DFT results

1. Nb<sub>3</sub>Mo [Cmcm]: MACE-MPA-0 (machine-learned potential) conventional cell volume (Z = 4) 279.8 Å³
2. Th<sub>2</sub>C [R-3m]: r2SCAN+D4 conventional cell volume (hexagonal axes) 222.4 Å³, number of formula units Z 3
3. Pb<sub>2</sub>TiSnO<sub>6</sub> [I4mm]: revPBE conventional cell volume (Z = 2) 312.1 Å³
4. CuBr [P6<sub>3</sub>mc]: PET-OMAD-S (machine-learned potential) conventional cell volume 87.21 Å³, number of formula units Z 2
5. CaCN<sub>2</sub> [R-3m]: PET-OMat-S (machine-learned potential) conventional cell volume (hexagonal axes, 12 atoms) 178.9 Å³
6. Mg11N [P-3m1]: r²SCAN conventional cell volume (Z = 1) 249.2 Å³, volume per atom 20.77 Å³
7. Cu<sub>8</sub>Sn [I4/mmm]: r²SCAN conventional cell volume (Z = 2) 226.5 Å³
8. Y<sub>2</sub>Hf<sub>2</sub>Co<sub>3</sub> [R-3m]: GGA-PBEsol conventional cell volume (hexagonal axes, Z = 3) 398.5 Å³
9. BaCaZr<sub>2</sub>O<sub>6</sub> [P4/mmm]: MACE-MPA-0+D3(BJ) (machine-learned potential) conventional cell volume 146.7 Å³, number of formula units Z 1
10. NbSi<sub>3</sub>CGe<sub>3</sub> [Pmm2]: PET-MAD-S 1.6 (machine-learned potential) conventional cell volume (Z = 1) 152.1 Å³
11. Pt3O4 [Pm-3n]: r²SCAN conventional cell volume (14 atoms) 176.2 Å³
12. Y3Co3Cu [Cmcm]: r²SCAN conventional cell volume 524.4 Å³, number of formula units Z 4
13. Bi<sub>12</sub>TiO<sub>20</sub> [I23]: HSE06+D3 conventional cell volume 1018 Å³, number of atoms in the cell 66, volume per atom 15.42 Å³
14. MoFeSr₄O₈ [#65]: PBE+U conventional cell volume (Z = 2) 401.2 Å³
15. CsTiTe<sub>2</sub> [C2/c]: HSE conventional cell volume (16 atoms) 692.8 Å³
16. Ga3SbN2 [Cmc21]: PET-OMAD-S (machine-learned potential) conventional cell volume 372.2 Å³, number of atoms in the cell 24
17. monoclinic NiP2 [C2/c]: B3LYP conventional cell volume (Z = 4) 187.7 Å³
18. ErFeRu [Imma]: r²SCAN conventional cell volume (12 atoms) 201.6 Å³
19. InAlP<sub>2</sub> [I-42d]: vdW-DF-cx conventional cell volume 365.6 Å³, number of formula units Z 4
20. wurtzite ZnTe: MACE-MPA-0 (machine-learned potential) conventional cell volume (Z = 2) 119.7 Å³, volume per atom 29.92 Å³
21. LiGaSe<sub>2</sub> [P-4m2]: HISS conventional cell volume (Z = 1) 90.99 Å³, volume per atom 22.75 Å³
22. Hf<sub>2</sub>Pd [I4/mmm]: GGA-PBEsol conventional cell volume 113.1 Å³, number of atoms in the cell 6
23. HfSe<sub>3</sub> [P2<sub>1</sub>/m]: r2SCAN+D3(BJ) conventional cell volume (8 atoms) 188.4 Å³
24. Cu<sub>2</sub>AuGe [Pmn2<sub>1</sub>]: r²SCAN conventional cell volume (Z = 2) 113.8 Å³
25. Sb<sub>10</sub>F<sub>29</sub> [Cm]: r2SCAN+rVV10 conventional cell volume (156 atoms) 2465 Å³
26. Ni<sub>3</sub>Sn [R-3m]: PET-OMat-S (machine-learned potential) conventional cell volume (hexagonal axes, Z = 3) 169.1 Å³, volume per atom 14.09 Å³
27. Ti<sub>2</sub>Hf<sub>3</sub>CN<sub>4</sub> [P-6m2]: PET-OMat-S (machine-learned potential) conventional cell volume (Z = 1) 113.8 Å³
28. Cs<sub>2</sub>AgBiBr<sub>6</sub> double perovskite: MACE-MPA-0 (machine-learned potential) conventional cell volume (40 atoms) 1532 Å³, volume per atom 38.30 Å³
29. fcc Cu: PBE+D3 conventional cell volume (4 atoms) 45.06 Å³, volume per atom 11.27 Å³
30. InCdF<sub>3</sub> [Pm-3m]: r²SCAN conventional cell volume 86.36 Å³, number of formula units Z 1, volume per atom 17.27 Å³
31. Li<sub>2</sub>ZnSiSe<sub>2</sub>S<sub>2</sub> [C2]: optPBE-vdW conventional cell volume 344.4 Å³, number of formula units Z 2, volume per atom 21.52 Å³
32. Hf<sub>2</sub>Ni<sub>2</sub>Zn [P4/mbm]: r²SCAN conventional cell volume (10 atoms) 156.2 Å³, volume per atom 15.62 Å³